Formula, Symmetry, Functional, Result
V2Pt3Zn, P4/mmm, DFT (r2SCAN), conventional cell volume (6 atoms) 84.66 Å³
Bi, P4/nmm, DFT (PBE), unit cell volume (2 atoms) 70.34 Å³; volume per atom 35.17 Å³
GaInN₂, P2/m, DFT (PBEsol), volume of the unit cell 132.3 Å³; number of formula units Z 3
UNa₄O₅, I4/m, SevenNet-0 (machine-learned potential), conventional cell volume (Z = 2) 275.8 Å³
ZrBr2, R-3, r2SCAN+D3(BJ), cell volume V (hexagonal axes) 1474 Å³; number of atoms in the cell 54; volume per atom 27.29 Å³
NiVBaAs₂, P4/nmm, DFT (r2SCAN), volume of the unit cell 211.4 Å³; number of atoms in the cell 10; volume per atom 21.14 Å³
PdFeNb₆, Pm3̄, DFT (PBEsol), volume of the unit cell 130.6 Å³; number of atoms in the cell 8
Al7Ga2P3As6, Cm, GFN1-xTB (tight binding), cell volume V 785.9 Å³; number of formula units Z 2